Calculated properties

With r2SCAN, we obtain for Mo1 Ta1 Ti1 W1 (Cmm2) a theoretical band gap Eg of 0.00 eV.
Calculations on Ge1 Ni1 O6 Pt1 (P3̄1c) with r²SCAN+U yield a density of states at the Fermi level of 0.27 per eV per atom.